Simulation summary

crystal & space group & system & functional & result \\
\hline
SiRuGe & P4/nmm & - & DFT-r2SCAN & ρλ perpendicular to the c-axis 26.62 10⁻¹⁶ Ω m²; c-axis resistivity–mean free path product 21.61 10⁻¹⁶ Ω m²; Hill-averaged Poisson ratio 0.269; polycrystalline longitudinal elastic wave velocity v$_{l}$ 6.205 km s⁻¹; polycrystalline transverse sound velocity 3.490 km s⁻¹; Debye temperature from elastic wave velocities 467.4 K \\
HfZr$_{2}$CN$_{2}$ & P3m1, No. 156 & - & DFT-PBEsol & ρλ perpendicular to the c-axis 8.575 10⁻¹⁶ Ω m²; c-axis resistivity–mean free path product 9.264 10⁻¹⁶ Ω m²; Hill-averaged Poisson ratio 0.222; polycrystalline longitudinal elastic wave velocity v$_{l}$ 7.347 km s⁻¹; polycrystalline transverse sound velocity 4.393 km s⁻¹; Debye temperature from elastic wave velocities 632.5 K \\
TaMoN & P3m1, No. 156 & with the lattice vectors of HfMoN & DFT-PBEsol & ρλ perpendicular to the c-axis 7.802 10⁻¹⁶ Ω m²; c-axis resistivity–mean free path product 6.742 10⁻¹⁶ Ω m² \\
hcp Mg & P6$_{3}$/mmc, No. 194 & under an applied pressure of 8 GPa & DFT-r2SCAN & ρλ perpendicular to the c-axis 11.01 10⁻¹⁶ Ω m²; c-axis resistivity–mean free path product 9.888 10⁻¹⁶ Ω m² \\
alpha-Ti & P63/mmc & +1.6% biaxial strain in the (0001) plane & DFT-r2SCAN & ρλ perpendicular to the c-axis 12.34 10⁻¹⁶ Ω m²; c-axis resistivity–mean free path product 10.99 10⁻¹⁶ Ω m²; total energy per atom referenced to zero strain 5.862 meV atom⁻¹; average of the two in-plane principal stresses (tension taken as positive) 3.296 GPa \\
TaVC$_{2}$ & R3m, No. 160 & with the lattice vectors of TaSiC$_{2}$ & DFT-PBEsol & ρλ perpendicular to the c-axis 11.55 10⁻¹⁶ Ω m²; c-axis resistivity–mean free path product 12.45 10⁻¹⁶ Ω m² \\
NbVC2 & P3m1 & on the lattice of NbSiC2 & DFT-r2SCAN & ρλ perpendicular to the c-axis 11.93 10⁻¹⁶ Ω m²; c-axis resistivity–mean free path product 5.064 10⁻¹⁶ Ω m² \\
PtCu$_{3}$ & Pm-3m, No. 221 & +2.4% uniaxial strain parallel to [001] & DFT-r2SCAN & ρλ perpendicular to the c-axis 8.768 10⁻¹⁶ Ω m²; c-axis resistivity–mean free path product 9.051 10⁻¹⁶ Ω m²; total energy per atom referenced to zero strain 2.243 meV atom⁻¹; stress along the uniaxial loading direction (positive for tension) 2.525 GPa \\
AgAu$_{3}$ & P-3m1, No. 164 & - & DFT-PBEsol & ρλ perpendicular to the c-axis 8.121 10⁻¹⁶ Ω m²; c-axis resistivity–mean free path product 11.08 10⁻¹⁶ Ω m² \\
B2 AuZn & Pm-3m & -0.5% uniaxial strain along [111] & DFT-PBE & ρλ perpendicular to the c-axis 8.488 10⁻¹⁶ Ω m²; c-axis resistivity–mean free path product 8.163 10⁻¹⁶ Ω m²; total energy per atom referenced to zero strain 0.213 meV atom⁻¹; stress along the uniaxial loading direction (positive for tension) -0.851 GPa \\
AlB2-type MgB2 & P6/mmm & +1.6% uniaxial strain along [0001], other dimensions held & DFT-PBE & ρλ perpendicular to the c-axis 8.387 10⁻¹⁶ Ω m²; c-axis resistivity–mean free path product 11.59 10⁻¹⁶ Ω m²; total energy per atom referenced to zero strain 1.947 meV atom⁻¹; stress along the uniaxial loading direction (positive for tension) 3.891 GPa \\
hcp Cd & - & - & revPBE+D3(BJ) & ρλ perpendicular to the c-axis 12.78 10⁻¹⁶ Ω m²; c-axis resistivity–mean free path product 10.56 10⁻¹⁶ Ω m² \\
B1 LaS & - & (001) in-plane biaxial strain of -1% & DFT-PBEsol & ρλ perpendicular to the c-axis 10.65 10⁻¹⁶ Ω m²; c-axis resistivity–mean free path product 11.17 10⁻¹⁶ Ω m²; total energy per atom referenced to zero strain 3.811 meV atom⁻¹; average of the two in-plane principal stresses (tension taken as positive) -2.579 GPa \\
Pt2Si & I4/mmm & at 2 GPa & DFT-r2SCAN & ρλ perpendicular to the c-axis 17.34 10⁻¹⁶ Ω m²; c-axis resistivity–mean free path product 6.265 10⁻¹⁶ Ω m² \\
HfTi$_{2}$N$_{3}$ & I4/mmm, No. 139 & - & DFT-PBEsol & ρλ perpendicular to the c-axis 6.071 10⁻¹⁶ Ω m²; c-axis resistivity–mean free path product 19.76 10⁻¹⁶ Ω m²; Hill-averaged Poisson ratio 0.234; polycrystalline longitudinal elastic wave velocity v$_{l}$ 7.793 km s⁻¹; polycrystalline transverse sound velocity 4.590 km s⁻¹; Debye temperature from elastic wave velocities 699.7 K \\
CaF2-type NiSi$_{2}$ & - & -0.75% uniaxial strain parallel to [001] & DFT-PBE & ρλ perpendicular to the c-axis 12.47 10⁻¹⁶ Ω m²; c-axis resistivity–mean free path product 12.93 10⁻¹⁶ Ω m²; total energy per atom referenced to zero strain 0.107 meV atom⁻¹; stress along the uniaxial loading direction (positive for tension) -0.351 GPa \\